Simulation summary

## YCo5 (space group P6/mmm)
PBE results
total magnetic moment: 7.01 μB/formula unit

## Mg₇H₁₂F₂ (space group No. 12)
HSE06 results
net magnetic moment: 0.00 μB per formula unit